r2SCAN gives V3Fe2 (C2/m) an average distance from the Fe site to its 12 nearest neighbors of 2.601 Å. r2SCAN gives Ca2Hf3O8 (C2/m) (at 600 K) a frequency at 50% cumulative lattice thermal conductivity for 100 nm grains of 62 cm⁻¹ and a frequency at 90% cumulative lattice thermal conductivity for 100 nm grains of 229 cm⁻¹. r2SCAN+rVV10 shifted to the HSE06 gap predicts that K2MgNpSe4 (P2/m) has a long-wavelength refractive index of 2.28, a high-frequency dielectric constant ε∞ of 5.18, a real refractive index (589 nm) of 2.45, an optical anisotropy Δn in the long-wavelength limit of 0.186, a birefringence Δn at 589 nm of 0.268 and an absorption threshold for vertical transitions at α = 1 μm⁻¹ of 2.54 eV. r2SCAN gives ScTiAu6 (Pmm2) a magnitude of e²qQ/h at the Ti site of 9.29 MHz and a highest-frequency Ti NQR line of 1.99 MHz. r2SCAN predicts that La2Rh2Au3 (C2/m) has a real relative permittivity (n² − k²) at 633 nm of 5.2 and an imaginary part of the dielectric function at 633 nm of 19. r2SCAN gives Zn2Ga10Sn (Fmmm) a mean atomic volume of 18.7 Å³ per atom. r2SCAN predicts that CuHg2BS4 (I-4) has a stiffness matrix element C16 of -1.0 GPa. r2SCAN predicts that Eu2BiS4(001) surface (Pnma) (S termination above S and Eu) has an on-site magnetic moment μ of the outermost Eu atoms of 6.58 Bohr magnetons. r2SCAN predicts that MgCoNi (Imma) has a stiffness matrix element C11 of 251 GPa, a stiffness matrix element C12 of 63.4 GPa, a stiffness matrix element C13 of 99.9 GPa, a stiffness matrix element C22 of 213 GPa, a stiffness matrix element C23 of 84.0 GPa and a stiffness matrix element C33 of 201 GPa. r2SCAN predicts that potassium orthomolybdate (C2/m) has a phonon cutoff frequency of 913 cm⁻¹, a highest long-wavelength LO phonon frequency ωLO of 912 cm⁻¹, an average phonon frequency ⟨ω⟩ of 309 cm⁻¹, a θD (from mean phonon frequency) of 592 K, a width of the widest forbidden frequency range between phonon bands of 449 cm⁻¹ and a ZPVE of 57.4 meV atom⁻¹. r2SCAN+rVV10 gives I4/mmm BaO2(001) on Pm-3m LaAlO3(100) a work of interfacial separation of 1.64 J/m2, a minimum interfacial distance of 1.88 Å and an interface dipole Δ of -1.15 eV. r2SCAN+rVV10 predicts that Pt2Te3Se (C2/m) has a selenium 4p occupation number per atom of 4.4 and a selenium 4p band centre (filled states only, Fermi level at zero) of -3.90 eV. MACE-MPA-0 (machine-learned potential) gives Y2Mn3RuSi4 (C222) a polycrystalline shear wave velocity of 3.373 km/s and a θD from the mean sound velocity of 441.4 K. r2SCAN+U shifted to the HSE06 gap gives Sr3MnSi2O8 (P-3m1) a long-wavelength refractive index of 1.75, a high-frequency dielectric constant ε∞ of 3.08, a real refractive index (589 nm) of 1.77, an optical anisotropy Δn in the long-wavelength limit of 0.042, a birefringence Δn at 589 nm of 0.043 and an Abbe coefficient of 56. HSE06 predicts that LiAcPd2Ge2 (P-3m1) has a calculated Eg of 0.00 eV. r2SCAN+rVV10 predicts that Y8As3PTe3 (R-3m) has a principal component of the electric field gradient at the tellurium site of -2.00 ×10²¹ V/m² and an asymmetry parameter η of the Te EFG tensor of 0.40. r2SCAN+rVV10 gives HfTiS6 (Pm) (T = 300 K) a lattice thermal conductivity of 8.1 W/(m·K), an isotopically pure κph of 8.2 W/(m·K), a lattice thermal conductivity including grain-boundary scattering (100 nm grains) of 5.0 W/(m·K), a lattice component of thermal diffusivity of 4.4 mm²/s, an isochoric heat capacity per unit volume of 1.86 MJ/(m³ K) and a heat-capacity-weighted mean anharmonic linewidth relative to frequency (%) of 2.4. r2SCAN gives Ba2Pd4AuGe3 (P-4m2) a mean net atomic charge of Ba from Bader analysis of 1.30 e, a mean net atomic charge of Pd from Bader analysis of -0.53 e, a mean net atomic charge of Au from Bader analysis of -0.52 e and a mean net atomic charge of Ge from Bader analysis of 0.01 e. HSE06 gives Pr3NS3(100) surface (Pnma) (S termination above Pr, from the bulk band edges) (remark: 4f levels left out) a surface electron affinity (EA) of 3.26 eV. r2SCAN predicts that gamma-brass Fe2Zn11 has an unscreened plasma frequency of 3.70 eV, a root-mean-square Fermi velocity of 4.11 ×10⁵ m/s, a ρ0 × λ of 28.0 ×10⁻¹⁶ Ω m² and a current spin polarization of 86 %. HSE06 predicts that Si on Al's site next to interstitial H in rhombohedral LaAlO3 (R-3c) has a binding energy Eb (neutral defects, positive = bound) of 2.32 eV. r2SCAN predicts that Pr2Mn3Sb4S12 (P-1) has a net magnetisation without the 4f contribution of 0.00 μB per formula unit. PBEsol predicts that Bi2WO6 (C2/m) (-2% biaxial strain in the (100) plane) has a CBM effective mass of 1.87 mₑ. r2SCAN+U+rVV10 gives Co(O2)F2 (P2/c) a first moment of the normalized cobalt partial phonon density of states of 214 cm⁻¹, a first moment of the normalized oxygen partial phonon density of states of 332 cm⁻¹ and a first moment of the normalized fluorine partial phonon density of states of 313 cm⁻¹.